Computed values

Q: What does DFT (r2SCAN) give for MgTaN2 (R-3m, No. 166)?
A: The cell volume (hexagonal axes) is 124.4 Å³ and the number of formula units Z is 3.

Task: estimate the DFT (PBEsol) result for Ga3V3N8 (P-6, No. 174).
Answer: volume of the unit cell 179.8 Å³ and number of atoms in the cell 14